At the PBEsol+DMFT level, Pd2BiTe (P-6m2, no. 187) (uniaxial strain ∥ [1-100]: -2.4%) shows a Sommerfeld coefficient of 4.216 mJ/(mol K²).